BaCu(CO3)F2 [Pbcm] | r²SCAN | magnetisation μ0M 0.12 T
Fe1 Ir9 Ti2 [P4/mmm, No. 123] | r²SCAN | magnetisation μ0M 0.21 T | electron spin polarisation at εF 23 %
Au5 Fe1 Pd4 [C2/m, No. 12] | r²SCAN | magnetisation μ0M 0.29 T | electron spin polarisation at εF -42 %
Fe5 Mo1 [F4̄3m, No. 216] | r²SCAN | magnetisation μ0M 1.78 T | electron spin polarisation at εF -33 %
K4CrBr6 [C2/c] | r2SCAN+U+rVV10 | magnetisation μ0M 0.13 T
B2 K3 O6 Pu1 [C2/m, No. 12] | r²SCAN | magnetisation μ0M 0.32 T
Ta5CrFe4 [P4/mmm] | r²SCAN | magnetisation μ0M 0.25 T | electron spin polarisation at εF 62 %
Fe5 Ga7 Zr1 [Imm2, No. 44] | r²SCAN | magnetisation μ0M 0.72 T | electron spin polarisation at εF -21 %
C₃₂H₂₆CuN₈O₁₀ [P1̄, No. 2] | r2SCAN+rVV10 | magnetisation μ0M 0.015 T
Ba3 In1 P1 [C2/m, No. 12] | r2SCAN+rVV10 | magnetisation μ0M 0.018 T | electron spin polarisation at εF 47 %
ordered La₄Sb₁.₅P₁.₅ [C2, No. 5] | r2SCAN+rVV10 | magnetisation μ0M 0.017 T | electron spin polarisation at εF -5 %
Bi3AmS6 [P21/m] | r2SCAN+rVV10 | magnetisation μ0M 0.28 T | electron spin polarisation at εF 100 %
Ce1 F6 Na1 Rb2 [I4/m, No. 87] | r2SCAN+U | magnetisation μ0M 0.064 T
Ba3AuSi2 [P21/c] | r²SCAN | magnetisation μ0M 0.040 T | electron spin polarisation at εF 13 %
NaPu(PO4)2 [C2/m] | r2SCAN+U | magnetisation μ0M 0.20 T
Sr3CePu2N6 [C2/m] | r²SCAN | magnetisation μ0M 0.46 T
Al5 Ba2 Ga1 Sr3 [P6̄m2, No. 187] | r²SCAN | magnetisation μ0M 0.008 T | electron spin polarisation at εF -16 %
Mo1 Se10 Ta4 [Cm, No. 8] | r2SCAN+rVV10 | magnetisation μ0M 0.065 T | electron spin polarisation at εF 15 %
Mn5S8 [C2/m] | r²SCAN | magnetisation μ0M 0.44 T | electron spin polarisation at εF 100 %
LiNiScF6 [P42nm] | r2SCAN+U | magnetisation μ0M 0.23 T
Sc3 Zn4 Zr1 [P4/mmm, No. 123] | r²SCAN | magnetisation μ0M 0.030 T | electron spin polarisation at εF 5 %
Ag1 Al1 Pd14 [Amm2, No. 38] | r²SCAN | magnetisation μ0M 0.16 T | electron spin polarisation at εF -59 %
Fe9 Sc1 Ta2 [R3̄m, No. 166] | r²SCAN | magnetisation μ0M 1.32 T | electron spin polarisation at εF 8 %
F6 Pa1 Pb1 [Fm3̄m, No. 225] | r²SCAN | magnetisation μ0M 0.058 T
Gd1 I6 In1 [C2, No. 5] | r2SCAN+rVV10 | magnetisation μ0M 0.25 T
F8 Tl3 U1 [I4/mmm, No. 139] | r2SCAN+U | magnetisation μ0M 0.051 T
Ni3 Pt1 [Cmmm, No. 65] | r²SCAN | magnetisation μ0M 0.68 T | electron spin polarisation at εF -79 %; vs experimental value: Ni0.75Pt0.25 (alloy): saturation moment per atom = 0.44 μB
Hf1 Sn4 V1 [I4/mcm, No. 140] | r²SCAN | magnetisation μ0M 0.081 T | electron spin polarisation at εF -62 %
V6Cr5Al [Immm] | r²SCAN | magnetisation μ0M 0.081 T | electron spin polarisation at εF -51 %
O7 Rh2 Sc2 [Fd3̄m, No. 227] | r²SCAN | magnetisation μ0M 0.20 T | electron spin polarisation at εF -100 %
Na1 Ni3 O6 [C2/m, No. 12] | r2SCAN+U | magnetisation μ0M 0.10 T
B4 Ni3 O12 Pa1 [C2, No. 5] | r2SCAN+U | magnetisation μ0M 0.29 T | electron spin polarisation at εF 100 %